First-principles data

Within r²SCAN+D3(BJ), OZr₂ (space group P3̄1m, trigonal) is found to have a volume of the conventional unit cell of 141.2 Å³ and a number of atoms in the cell of 9.

Within DFT (PBEsol), BaIn (space group Pm3̄m, cubic) is found to have a volume of the conventional unit cell of 72.94 Å³ and a number of formula units Z of 1.

Within DFT (PBE), InGaAl2O6 (space group R3) is found to have a volume of the conventional unit cell (hexagonal axes, 30 atoms) of 303.8 Å³.

AgCl₅Fe (space group P2₁/m, monoclinic) was studied in r²SCAN+rVV10, where its volume of the conventional unit cell equals 385.1 Å³, its number of formula units Z equals 2 and its volume per atom equals 27.51 Å³.